First-principles data

compound & space group & functional & result \\
\hline
orthorhombic Cs2VF5 & #62 & r2SCANh & volume of the conventional unit cell (32 atoms) 594.9 Å³; volume per atom 18.59 Å³ \\
tetragonal Ir4BeB2P & #140 & PBEsol & volume of the unit cell 358.7 Å³; number of formula units Z 4 \\
trigonal Nb4Ge2CN & #164 & r2SCAN & unit cell volume (8 atoms) 114.0 Å³; volume per atom 14.25 Å³ \\
tetragonal GeSb2Te4 & #119 & PW91 & unit cell volume 457.7 Å³; number of atoms in the cell 14; volume per atom 32.70 Å³ \\
Hg5ZnSe2Te4 & P3m1 & MACE-MPA-0 (machine-learned potential) & unit cell volume 406.1 Å³; number of atoms in the cell 12 \\
tetragonal Ba2RhH4 & #139 & r2SCAN & unit cell volume 251.2 Å³; number of atoms in the cell 14 \\
tetragonal Mo2MnB2 & #127 & r2SCAN & unit cell volume (Z = 2) 106.7 Å³; volume per atom 10.67 Å³ \\
TaMo2 & P63/mmc & MACE-MPA-0 (machine-learned potential) & cell volume (12 atoms) 200.3 Å³ \\